- IrMo3 in Pm-3n, no. 223, (111) surface plane: DFT-PBEsol E_vac − E_F 4.37 eV